We ran r2SCAN+U on monoclinic As2 Cr1 Na1 O7 (C2) and found that its energy of formation is -1.79 eV per atom.
When tetragonal Al3 Cu1 P2 Se2 (P-4m2) is calculated with PBEsol, the elastic constant C13 is 63.00 GPa, the elastic constant C33 is 109.8 GPa, the elastic constant C44 is 45.36 GPa, the Poisson's ratio (Hill average) is 0.305, the longitudinal speed of sound in a polycrystal is 5.907 km/s and the transverse speed of sound in a polycrystal is 3.131 km/s.
We ran r2SCAN on Cu3AuZn2 (C2/c) and found that its colour CIELAB (L*) is 86, its colour CIELAB (a*) is 2, its colour CIELAB (b*) is 15 and its colour CIELAB (C*) is 15.
We ran r2SCAN on monoclinic Au3 Zn6 Zr1 (P21/m) and found that its states at Fermi level with spin-orbit coupling is 0.32 per eV per atom.
We ran r2SCAN on rhombohedral Ge4 Pb1 S1 Se4 (R3m) and found that its lowest optical phonon at the zone centre (negative if imaginary) is 30.79 cm⁻¹.
When Ba4AuSb2 (R-3m) is calculated with r2SCAN+rVV10, the elastic constant (C11) is 47.9 GPa, the elastic constant (C12) is 23.2 GPa, the elastic constant (C13) is 22.0 GPa, the elastic constant (C33) is 48.6 GPa, the elastic constant (C44) is 13.4 GPa and the elastic constant (C14) is 2.1 GPa.
When a Te interstitial (Te_i) in chalcopyrite silver indium telluride is calculated with r2SCAN+rVV10 with HSE06 band edges, the transition level above valence band (+1/0) is 0.19 eV and the transition level below conduction band (+1/0) is 0.80 eV.
When monoclinic B2 O5 Sr1 Zn1 (C2) is calculated with r2SCAN, the elastic constant (C11) is 167 GPa, the elastic constant (C12) is 36.0 GPa, the elastic constant (C13) is 56.6 GPa, the elastic constant (C22) is 160 GPa, the elastic constant (C23) is 38.0 GPa and the elastic constant (C33) is 74.1 GPa.